1. La$_8$Bi$_3$As$_3$ [C2, #5]: r2SCAN+rVV10 average Bader volume of La 25.5 Å³, average Bader volume of Bi 41.9 Å³, average Bader volume of As 33.9 Å³
2. NiCuZn$_2$ [P4/mmm, #123]: r²SCAN CIE 1976 lightness 77, colour parameter a* -4, CIELAB b* 1, CIE 1976 a,b chroma 4
3. stannite Ag2CdGeSe4 [I-42m], (100) surface, 14.7 Å film: HSE06 calculated direct gap E$_g$,dir 1.309 eV
4. Ca$_4$Mg$_3$In$_2$ [P$\bar{3}$m1, #164]: r²SCAN In 5s orbital occupancy per atom 1.6, centre of gravity of the occupied In 5s states with respect to the Fermi energy -5.39 eV, In 5p orbital occupancy per atom 3.7, centre of gravity of the occupied In 5p states with respect to the Fermi energy -1.43 eV
5. RbBa$_4$Sb$_3$O [I4/mcm, #140]: r2SCAN and r2SCAN+rVV10 static k value 15
6. Ir$_5$O$_8$ [P2$_1$/c, #14]: the learned potential PET-MAD, at its own relaxed structure and not DFT's MLIP-relaxed volume 11.19 A^3/atom, MLFF-predicted E$_{form}$ after MLFF relaxation -0.612 eV per atom, energy relative to competing phases from a machine-learning potential at its own optimized geometries 262 meV/atom
7. PtGe2 [Pnnm], +1% biaxial strain in the (001) plane: r²SCAN lowest ω$_{opt}$(Γ) (< 0 if imaginary) 80.35 1/cm
8. MgGa$_2$GeN$_4$ [I$\bar{4}$2m, #121]: r²SCAN mass density 5.27 g cm⁻³, ΔE vs. competing phases 24 meV/atom, E$_{coh}$ 4.47 eV per atom
9. Ni$_5$GaAs$_2$ [Immm, #71]: r²SCAN free-carrier plasma frequency 4.11 eV, r.m.s. Fermi speed 3.43 ×10⁵ m/s, product of resistivity and mean free path 11.2 ×10⁻¹⁶ Ω m², ħω_p,min 3.29 eV, highest plasma frequency ω$_p$ in any direction 4.98 eV, product of bulk resistivity and mean free path (ρ$_{0λ}$) along the optimal axis 8.10 ×10⁻¹⁶ Ω m²
10. Mg2EuAs2 [P-3m1], -1.5% biaxial strain in the (0001) plane: HSE06 lowest ω$_{opt}$(Γ) (< 0 if imaginary) 96.35 1/cm
11. LaY3Cr4O12 [Pm]: r²SCAN Curie–Weiss θ -182 K, maximum magnon velocity v$_{max}$ 11 km s⁻¹
12. Sc2GaC [P63/mmc]: r²SCAN mass density 4.13 g cm⁻³, ΔE vs. competing phases 70 meV/atom, E$_{coh}$ 5.25 eV per atom, electronic density of states at the Fermi level N(E$_F$) 0.56 per eV per atom
13. Bi$_2$(SO$_4$)(TeO$_3$)$_2$ [C2/c, #15], fluorine substituting for oxygen, 8f (0.2, 0.27, 0.62): HSE06 (remark: further charges may be stable) trap level E$_t$ − E$_v$ (+1/−1) 3.14 eV, trap depth E$_c$ − E$_t$ (+1/−1) 1.80 eV
14. Sb$_3$ScSe$_2$S$_2$Te$_2$ [Cm, #8]: LDA (remark: doubtful: it includes the strain energy of another functional's geometry) formation enthalpy -0.6 eV per atom
15. Ba$_3$SrGe$_2$O$_8$ [P$\bar{3}$m1, #164], p-type carriers: r2SCAN + spin-orbit coupling (remark: The holes are so heavy that they may hop rather than move in bands, which the calculation assumes) (PF/τ)_max (300 K) 12 ×10¹⁰ W/(m K² s), (PF/τ)_max (600 K) 19 ×10¹⁰ W/(m K² s), (PF/τ)_max (900 K) 22 ×10¹⁰ W/(m K² s)
16. Pt$_2$RuNiSi$_4$ [Pm, #6]: LDA (remark: doubtful: it includes the strain energy of another functional's geometry) formation enthalpy -0.7 eV per atom
17. ThRu$_2$ [Fd$\bar{3}$m, #227]: HSE06 calculated E$_g$ 0.0 eV; vs experimental value: band gap 0 eV (a metal, no gap)
18. LiPH$_2$Se$_2$ [C2/m, #12]: r²SCAN B$_0$ 10 GPa
19. Li$_4$WO$_5$ [P$\bar{1}$, #2]: r²SCAN rms displacement of O along the a axis at 298 K 0.078 Å, rms displacement u$_{rms}$ of O along [010] at T = 298 K 0.084 Å, rms displacement of O along c at 298 K 0.079 Å
20. orthorhombic PZO, vacant zirconium site, growth conditions giving the lowest defect formation energy: r2SCAN with HSE06 band edges (remark: further charges may be stable; The perfect crystal gains by a distortion that a defect or a carrier set off in another calculation, so it is probably unstable at 0 K, and these numbers are for the undistorted form) formation energy (charge +4, Fermi level at VBM) 3.10 eV, formation energy (charge +3, Fermi level at VBM) 3.72 eV, formation energy (charge +2, Fermi level at VBM) 4.58 eV, formation energy (charge +1, Fermi level at VBM) 5.12 eV, formation energy (charge 0, Fermi level at VBM) 5.43 eV, formation energy (charge -2, Fermi level at VBM) 6.50 eV
21. ScHfP$_2$ [C2/m, #12]: MACE-MPA-0 (machine-learned potential) cell volume per atom 18 A^3/atom
22. Nb4InC2P [P-6m2]: SCAN density of states within about 0.2 eV of the Fermi energy 0.418 states/eV per atom
23. inverse Heusler Fe$_2$CoGa: r²SCAN largest atomic magnetic moment 2.79 μ_B, μ_0M_s 1.59 T, absolute DOS spin polarization at E$_F$ 51 %, energy gain of the FM state over the most stable alternative spin configuration 104 meV per magnetic atom; vs experimental value: Fe2CoGa (L2_1, Fm-3m): saturation moment per atom 1.27 μB
24. delafossite LaCuO$_2$ [R$\bar{3}$m, #166], O 1s core level: HSE06 core-level binding energy referenced to the VBM 527.34 eV